Compound	Symmetry	Method	Result
C<sub>12</sub>H<sub>30</sub>N<sub>2</sub>O<sub>14</sub>	No. 2	r²SCAN+rVV10	V<sub>zz</sub>(N) 1.74 ×10²¹ V/m²; nitrogen electric field gradient (EFG) asymmetry parameter 0.06; unsigned quadrupole coupling constant (QCC) of N 0.858 MHz; highest NQR transition frequency for N 0.657 MHz
MnP<sub>2</sub> (manganese diphosphide)	No. 58	r²SCAN	V<sub>zz</sub>(Mn) 8.75 ×10²¹ V/m²; manganese electric field gradient (EFG) asymmetry parameter 0.78; unsigned quadrupole coupling constant (QCC) of Mn 69.8 MHz; highest NQR transition frequency for Mn 19.2 MHz; V<sub>zz</sub>(P) -7.79 ×10²¹ V/m²; phosphorus electric field gradient (EFG) asymmetry parameter 0.41